r2SCAN+rVV10 predicts that the sodium barium strontium arsenide Na<sub>4</sub>Ba<sub>2</sub>SrAs<sub>4</sub> (No. 71) has a m<sub>e</sub>*[010] of 0.21 m_0, an electron effective mass along a of 1.0 m_0 and a m<sub>e</sub>* along c of 10 m_0.

r2SCAN+rVV10 gives C<sub>12</sub>H<sub>16</sub>ClN (No. 4) an electron effective mass along a of 4.9 m_0 and a m<sub>e</sub>*[010] of 18 m_0.

r2SCAN+U predicts that the strontium vanadium oxide SrV<sub>4</sub>O<sub>8</sub> (No. 12) has an electron effective mass along a of 2.0 m_0 and a m<sub>e</sub>*[010] of 3.5 m_0.

r2SCAN+rVV10 predicts that Cs2Cu2PaS4 (C2/m) has a m<sub>e</sub>*[010] of 1.5 m_0 and an electron effective mass along a of 2.6 m_0.

r2SCAN+rVV10 gives K3Y2UTe6 (C2/m) an electron effective mass along a of 0.40 m_0, a m<sub>e</sub>*[010] of 0.40 m_0 and a conduction-band effective mass normal to the (001) plane of 0.73 m_0.

r2SCAN+rVV10 predicts that GeAsP (No. 1) has an electron m* at 7° relative to the c axis of 0.20 m_0, an effective mass of electrons at an angle of 6° to [110] of 0.23 m_0 and an effective mass of electrons at an angle of 9° to [1−10] of 0.48 m_0.

r2SCAN+rVV10 predicts that the magnesium cadmium zinc telluride MgCdZn<sub>2</sub>Te<sub>4</sub> (No. 121) has an electron eff. mass (ab plane) of 0.14 m_0 and a m<sub>e</sub>* along c of 0.15 m_0.

r2SCAN+U gives the lead cobalt plutonium oxide Pb<sub>2</sub>CoPuO<sub>6</sub> (No. 12) a m<sub>e</sub>*[010] of 2.7 m_0, an electron m* at 19° relative to the c axis of 12 m_0 and an effective electron mass at 19° to the a* axis of 16 m_0.

r2SCAN predicts that MgLi<sub>2</sub>GeSe<sub>4</sub> (No. 31) has an electron effective mass along a of 0.42 m_0, a m<sub>e</sub>* along c of 0.53 m_0 and a m<sub>e</sub>*[010] of 2.3 m_0.

r2SCAN gives CrGdON (No. 29) an electron effective mass along a of 1.3 m_0, a m<sub>e</sub>* along c of 1.6 m_0 and a m<sub>e</sub>*[010] of 3.0 m_0.

r2SCAN gives Pb<sub>2</sub>TlBrF<sub>4</sub> (No. 123) an electron eff. mass (ab plane) of 0.37 m_0 and a m<sub>e</sub>* along c of 0.88 m_0.

r2SCAN+rVV10 gives Sr<sub>2</sub>GeTe<sub>2</sub>S<sub>2</sub> (No. 11) a m<sub>e</sub>* along c of 0.14 m_0, a m<sub>e</sub>*[010] of 0.95 m_0 and a m<sub>e</sub>* (⊥ bc) of 1.4 m_0.

r2SCAN predicts that the lanthanum rhenium oxide La<sub>3</sub>ReO<sub>8</sub> (No. 63) has an electron effective mass along a of 1.4 m_0 and a m<sub>e</sub>* along c of 3.6 m_0.

r2SCAN gives K<sub>2</sub>NHS<sub>2</sub>O<sub>7</sub> (No. 14) an effective mass of electrons at an angle of 2° to the crystallographic a axis of 0.78 m_0, an electron effective mass m<sub>e</sub>* at 2° from the (001) normal of 1.1 m_0 and a m<sub>e</sub>*[010] of 4.8 m_0.

r2SCAN+rVV10 gives Ba3GeSe5 (Pnma) a m<sub>e</sub>*[010] of 0.48 m_0, a m<sub>e</sub>* along c of 1.5 m_0 and an electron effective mass along a of 1.9 m_0.

r2SCAN+rVV10 predicts that GeSCl (Cm) has a m<sub>e</sub>*[010] of 0.18 m_0, an effective mass of electrons at an angle of 2° to [101] of 2.4 m_0 and an electron m* at 26° relative to the c axis of 5.5 m_0.

r2SCAN gives Sb<sub>2</sub>O<sub>13</sub>Se<sub>4</sub> (No. 7) an effective electron mass at 9° to the a* axis of 1.1 m_0, a m<sub>e</sub>*[010] of 1.5 m_0 and an electron m* at 9° relative to the c axis of 3.0 m_0.

r2SCAN+rVV10 predicts that the cesium sodium titanium telluride Cs<sub>2</sub>Na<sub>2</sub>TiTe<sub>4</sub> (No. 21) has an electron effective mass along a of 2.9 m_0, a m<sub>e</sub>* along c of 5.6 m_0 and a m<sub>e</sub>*[010] of 19 m_0.

r2SCAN+U gives the lanthanum cerium bromide LaCeBr<sub>5</sub> (No. 11) a m<sub>e</sub>*[010] of 20 m_0.

r2SCAN+rVV10 gives the palladium technetium bromide PdTcBr<sub>6</sub> (No. 12) an electron effective mass m<sub>e</sub>* at 3° from the (001) normal of 0.65 m_0, a m<sub>e</sub>*[010] of 1.3 m_0 and an effective mass of electrons at an angle of 3° to the crystallographic a axis of 4.8 m_0.

r2SCAN+rVV10 predicts that K2NbBr4F2 (C2/m) has a m<sub>e</sub>*[010] of 6.5 m_0 and an electron effective mass along a of 11 m_0.

r2SCAN predicts that PaLiNSe (No. 166) has an electron eff. mass (ab plane) of 3.3 m_0 and a m<sub>e</sub>* along c of 12 m_0.

r2SCAN+rVV10 gives Mg(H2PO2)2·6H2O (P42/nmc) an electron eff. mass (ab plane) of 0.97 m_0 and a m<sub>e</sub>* along c of 16 m_0.

r2SCAN gives Ca<sub>3</sub>La<sub>3</sub>B<sub>5</sub>O<sub>15</sub> (No. 186) a m<sub>e</sub>* along c of 46 m_0.